The (100) surface of orthorhombic GeSe was studied in r2SCAN+D4, where its E<sub>surf</sub> equals 0.22 J/m^2.
Within LDA, the (110) surface of MoReS2Te2 (Imm2) (10.0 Å film) (remark: doubtful: it includes the strain energy of another functional's geometry) is found to have an E<sub>surf</sub> of 0.69 J/m^2.
Within r2SCAN+rVV10, the (121) surface of potassium technetium oxide (KTcO<sub>4</sub>) (Pbcn) is found to have an E<sub>surf</sub> of 0.29 J/m^2.
Within r2SCAN, the (101) surface of CuAl2PN4 (I-42m) is found to have an E<sub>surf</sub> of 2.29 J/m^2.
Within r2SCAN+D3(BJ), the (010) surface of strontium yttrium copper sulfide (SrYCuS<sub>3</sub>) (P2<sub>1</sub>/m) (t<sub>film</sub> = 3.9 Å) (remark: doubtful: it includes the strain energy of another functional's geometry) is found to have an E<sub>surf</sub> of 0.84 J/m^2.
Within r2SCAN+rVV10, the (10-17) surface of NaInSe2 (R-3m) is found to have an E<sub>surf</sub> of 0.47 J/m^2.
Within MS0, the (110) surface of RuB2 (Pmmn) (7.3 Å film) (remark: doubtful: it includes the strain energy of another functional's geometry) is found to have an E<sub>surf</sub> of 2.28 J/m^2.
The (11-20) surface of magnesium mercury zinc telluride (MgHg<sub>2</sub>ZnTe<sub>4</sub>) (R3m) (t<sub>film</sub> = 9.0 Å) was studied in HSE06, where its E<sub>surf</sub> equals 0.19 J/m^2.
Within r2SCAN, the (111) surface of copper oxide (Cu<sub>2</sub>O<sub>3</sub>) (Fdd2) (remark: may be polar) is found to have an E<sub>surf</sub> of 0.84 J/m^2.
Within r2SCAN, the (100) surface of W<sub>2</sub>Mo<sub>2</sub>CH<sub>2</sub> (Pbam) is found to have an E<sub>surf</sub> of 2.59 J/m^2.
The (100) surface of intermetallic ScTi<sub>2</sub>Ir<sub>3</sub> (C2/m) was studied in PBEsol, where its E<sub>surf</sub> equals 2.08 J/m^2.
Within r2SCAN, the (103) surface of Sr3Sc2O6 (I4/mmm) (ending in Sr over 2 O) is found to have an E<sub>surf</sub> of 1.13 J/m^2.